{"compound": "Sr2H2ICl", "space_group": "P4mm", "method": "DFT-r2SCAN", "volume of the conventional unit cell [Å³]": 140.1, "number of formula units Z": 1}
{"compound": "BiSrO3", "space_group": "P21/c", "method": "DFT-r2SCAN", "volume of the conventional unit cell [Å³]": 309.6, "number of atoms in the cell": 20, "volume per atom [Å³]": 15.48}
{"compound": "VMnO4", "space_group": "Cmcm", "method": "DFT (LDA)", "volume of the conventional unit cell (24 atoms) [Å³]": 250.4}
{"compound": "HgMg6Se3Te4", "space_group": "R3m", "method": "DFT (LDA)", "volume of the conventional unit cell (hexagonal axes, Z = 3) [Å³]": 1265}
{"compound": "Ca4RuGa", "space_group": "C2/c", "method": "DFT-r2SCAN", "volume of the conventional unit cell [Å³]": 652.8, "number of formula units Z": 4}
{"compound": "B2 AlIr", "method": "DFT-r2SCAN", "volume of the conventional unit cell (2 atoms) [Å³]": 26.80}
{"compound": "AgCu3", "space_group": "I4/mmm", "method": "optB88-vdW", "volume of the conventional unit cell (8 atoms) [Å³]": 107.3}
{"compound": "zinc-blende cadmium selenide", "space_group": "F-43m", "method": "DFT-PBEsol", "volume of the conventional unit cell (8 atoms) [Å³]": 225.9, "volume per atom [Å³]": 28.24}
{"compound": "KCl (potassium chloride)", "method": "DFT-PBEsol", "volume of the conventional unit cell [Å³]": 243.8, "number of atoms in the cell": 8}
{"compound": "ScSb (scandium antimonide)", "space_group": "P63/mmc", "method": "DFT-r2SCAN", "volume of the conventional unit cell [Å³]": 205.7, "number of atoms in the cell": 8}
{"compound": "PbAl4", "space_group": "I4/m", "method": "DFT-PBEsol", "volume of the conventional unit cell (10 atoms) [Å³]": 196.6}
{"compound": "VHfSe2Te2", "space_group": "P-6m2", "method": "rVV10", "volume of the conventional unit cell (6 atoms) [Å³]": 155.1}
{"compound": "GeWO5", "space_group": "P4/n", "method": "r2SCAN+U+rVV10", "volume of the conventional unit cell (Z = 2) [Å³]": 166.3}
{"compound": "SnFe13La6", "space_group": "I4/mcm", "method": "DFT-r2SCAN", "volume of the conventional unit cell (Z = 4) [Å³]": 1621}
{"compound": "NiZr2NbTe6", "space_group": "P6322", "method": "DFT (LDA)", "volume of the conventional unit cell (Z = 2) [Å³]": 467.2}
{"compound": "ordered Ge0.75Si0.25O2", "space_group": "C2/m", "method": "PET-OMat-S (machine-learned potential)", "volume of the conventional unit cell (24 atoms) [Å³]": 223.3}
{"compound": "beta′-RuNb", "method": "DFT-PBEsol", "volume of the conventional unit cell (2 atoms) [Å³]": 30.90, "volume per atom [Å³]": 15.45}
{"compound": "In5NSb4", "space_group": "I-4", "method": "r2SCAN+rVV10", "volume of the conventional unit cell (Z = 2) [Å³]": 590.7}
{"compound": "BiB2AsO6", "space_group": "P1", "method": "DFT-r2SCAN", "volume of the conventional unit cell (Z = 1) [Å³]": 129.6}
{"compound": "C12H30I4N2", "space_group": "C2/m", "method": "DFT-PBEsol", "volume of the conventional unit cell (Z = 2) [Å³]": 1134}
{"compound": "AlGaB2N4", "space_group": "Amm2", "method": "DFT-r2SCAN", "volume of the conventional unit cell [Å³]": 131.9, "number of formula units Z": 2, "volume per atom [Å³]": 8.247}
{"compound": "Pd2SbTe6", "space_group": "R-3", "method": "r2SCAN+rVV10", "volume of the conventional unit cell (hexagonal axes, 27 atoms) [Å³]": 712.3}
{"compound": "PtYLaGe", "space_group": "Amm2", "method": "PET-MAD-S 1.6 (machine-learned potential)", "volume of the conventional unit cell (8 atoms) [Å³]": 196.3}
{"compound": "Al4Ga2AuLa", "space_group": "P4/mmm", "method": "optB86b-vdW", "volume of the conventional unit cell [Å³]": 155.5, "number of atoms in the cell": 8}
{"compound": "AgGd2KSe4", "space_group": "Cmcm", "method": "r2SCAN+rVV10", "volume of the conventional unit cell [Å³]": 858.6, "number of atoms in the cell": 32, "volume per atom [Å³]": 26.83}
{"compound": "PuSb (plutonium monoantimonide)", "space_group": "P4/mmm", "method": "OFR2", "volume of the conventional unit cell (2 atoms) [Å³]": 51.52}
{"compound": "Mg2Pb2S3Se", "space_group": "Cmm2", "method": "MACE-MPA-0 (machine-learned potential)", "volume of the conventional unit cell [Å³]": 482.5, "number of formula units Z": 2}
{"compound": "SrRa7O8", "space_group": "P4/mmm", "method": "r2SCAN+rVV10", "volume of the conventional unit cell [Å³]": 359.2, "number of atoms in the cell": 16}
{"compound": "Ge2Te3", "space_group": "C2", "method": "r2SCAN+D4", "volume of the conventional unit cell [Å³]": 687.4, "number of atoms in the cell": 20}
{"compound": "ZnMgCu7Ca3", "space_group": "R3m", "method": "DFT-PBEsol", "volume of the conventional unit cell (hexagonal axes) [Å³]": 592.5, "number of atoms in the cell": 36}
{"compound": "CuMgPtSb", "space_group": "F-43m", "method": "N12", "volume of the conventional unit cell [Å³]": 263.5, "number of atoms in the cell": 16}
{"compound": "FeZrScSiGe", "space_group": "Cm", "method": "DFT-PBEsol", "volume of the conventional unit cell (20 atoms) [Å³]": 320.5}